- Sr2SeH2 [C2/m, monoclinic]: r2SCAN unit-cell volume 203.0 Å³, number of atoms in the cell 10
- CdInAsTe [R3m, rhombohedral]: r2SCAN unit-cell volume (hexagonal axes) 380.2 Å³, number of formula units Z 3
- Pb4Se3Te [P2/c, monoclinic]: GFN1-xTB (tight binding) unit-cell volume 432.2 Å³, number of formula units Z 2
- RbAuI3 [C2/m, monoclinic]: optB86b-vdW unit-cell volume (Z = 4) 793.6 Å³
- K3In2I5 [C2/m]: r2SCAN unit-cell volume (20 atoms) 879.6 Å³, volume per atom 43.98 Å³
- PrSeCl [P4/nmm, tetragonal]: PBEsol unit-cell volume (Z = 2) 139.2 Å³, volume per atom 23.20 Å³
- CuAgIn [Cc]: MS0 unit-cell volume (Z = 4) 201.6 Å³, volume per atom 16.80 Å³
- W2BC2 [Imm2, orthorhombic]: PET-MAD-S 1.6 (machine-learned potential) unit-cell volume (10 atoms) 92.67 Å³, volume per atom 9.267 Å³
- Ga3BN4 [P-43m, cubic]: PBEsol unit-cell volume (Z = 1) 78.08 Å³
- tin monoxide (SnO) [P63mc, hexagonal]: rVV10 unit-cell volume (8 atoms) 143.7 Å³
- Ba3LaSe4 [Cmmm, orthorhombic]: r²SCAN+rVV10 unit-cell volume 536.5 Å³, number of formula units Z 2
- Zr3S4Te2 [P-3m1, trigonal]: rev-vdW-DF2 unit-cell volume (Z = 1) 224.0 Å³, volume per atom 24.89 Å³
- M-Nb2O5 [I4/mmm]: PBEsol unit-cell volume 1580 Å³, number of atoms in the cell 112, volume per atom 14.10 Å³
- RuCuAl2 [P4/mmm, tetragonal]: PET-OMAD-S (machine-learned potential) unit-cell volume 51.95 Å³, number of atoms in the cell 4
- Ca2WO5 [C2/c, monoclinic]: HSE06 unit-cell volume 421.7 Å³, number of formula units Z 4
- Cd2SSe [P63mc, hexagonal]: PET-OMat-S (machine-learned potential) unit-cell volume (8 atoms) 223.9 Å³, volume per atom 27.99 Å³